With r2SCAN+rVV10, we obtain for glassy Ag13Si10Te67Se10 (remark: a learned potential made the glass) a density (d) of 5.727 g/cm³, a Young's modulus of 23.791 GPa, a mean coordination number (MCN) of 3.100, an average distance between bonded atoms of 2.744 Å and a formation energy of 0.023 eV/atom.

Calculations on glassy (B2O3)0.333(SiO2)0.667 with r2SCAN+rVV10 (remark: a learned potential made the glass) yield a density (d) of 2.016 g/cm³, a Young's modulus of 35.546 GPa, a ⟨CN_cation⟩ of 3.500, an average distance between bonded atoms of 1.511 Å and a formation energy of -2.744 eV/atom.